First-principles data

Calculations on Mn2RuBr7 (C2/m) with r²SCAN yield a formation energy from the elements of -0.9 eV atom⁻¹.

In the lab, SrI2 (Pbca) shows a formation enthalpy of -135.5 kcal/mol (298 K). Calculations on strontium diiodide (No. 29) with r2SCAN+rVV10 yield a formation energy from the elements of -1.9 eV atom⁻¹.

In the lab, CdBr2 (C19, R-3m) shows a formation enthalpy of -316.2 kJ/mol, or -1.092 eV/atom (298.15 K). With r2SCAN+rVV10, we obtain for 4H-cadmium dibromide a formation energy from the elements of -1.0 eV atom⁻¹.

Calculations on Ba3CrN3 (P63/m) with GGA-PBE yield a formation energy from the elements of -0.8 eV atom⁻¹.

With PET-OMat-S (machine-learned potential), we obtain for CuZnSTe (No. 160) a formation energy from the elements of -0.3 eV atom⁻¹.

Calculations on SrRh<sub>2</sub>H<sub>7</sub> (No. 227) with r²SCAN yield a formation energy from the elements of -0.3 eV atom⁻¹.

With GGA-PBEsol, we obtain for OsBe<sub>2</sub> (No. 227) a formation energy from the elements of -0.3 eV atom⁻¹.

With r2SCAN+rVV10, we obtain for NaSrSn (No. 194) a formation energy from the elements of -0.4 eV atom⁻¹.

Calculations on Li<sub>5</sub>GaN<sub>2</sub>Te (No. 123) with PET-OMat-S (machine-learned potential) yield a formation energy from the elements of -0.5 eV atom⁻¹.

With r2SCAN+rVV10, we obtain for NdThGeP (No. 109) a formation energy from the elements of -1.4 eV atom⁻¹.

With r2SCAN+U, we obtain for SrCoF<sub>5</sub> (No. 15) a formation energy from the elements of -3.1 eV atom⁻¹.

Calculations on Pr2FeIrO6 (P21/c) with r²SCAN yield a formation energy from the elements of -2.5 eV atom⁻¹.

With HSE, we obtain for Cu<sub>2</sub>GaAlTe<sub>4</sub> (No. 121) a formation energy from the elements of -0.5 eV atom⁻¹.

With HSE06+D3, we obtain for P<sub>2</sub>Se<sub>2</sub>S (No. 36) a formation energy from the elements of 0.0 eV atom⁻¹.

With r²SCAN, we obtain for CuMnTe<sub>2</sub> (No. 29) a formation energy from the elements of -0.3 eV atom⁻¹.

Calculations on iron(III) sulfate fluoride (No. 15) with r2SCAN+U yield a formation energy from the elements of -1.8 eV atom⁻¹.

Calculations on Cs3MnBr5 (Cmcm) with r²SCAN yield a formation energy from the elements of -1.8 eV atom⁻¹.

With r²SCAN, we obtain for Sm<sub>2</sub>Bi<sub>2</sub>Si<sub>3</sub>O<sub>12</sub> (No. 199) a formation energy from the elements of -2.8 eV atom⁻¹.

Experimentally, KNO3 (Pnma) has a formation enthalpy of -492.5 kJ/mol (298 K). With GGA-PBE, we obtain for nitrate of potash (No. 100) a formation energy from the elements of -1.0 eV atom⁻¹.

Calculations on double perovskite NaLa<sub>2</sub>RuO<sub>6</sub> with r²SCAN yield a formation energy from the elements of -2.7 eV atom⁻¹.

Calculations on LaZnNS (Cmc21) with r2SCAN+rVV10 yield a formation energy from the elements of -1.4 eV atom⁻¹.

With r2SCAN+rVV10, we obtain for Hg<sub>2</sub>SnCl<sub>6</sub> (No. 148) a formation energy from the elements of -1.0 eV atom⁻¹.

Calculations on NaMgIn<sub>2</sub> (No. 129) with r²SCAN yield a formation energy from the elements of -0.2 eV atom⁻¹.

Calculations on Zr4RhAs (I422) with r²SCAN yield a formation energy from the elements of -0.8 eV atom⁻¹.